Crystal & Space group & Method & Weiss constant θ [K] \\
\hline
barium chromium tantalum oxide (Ba$_{2}$CrTaO$_{6}$) & Fm-3m & r²SCAN+U & -112 \\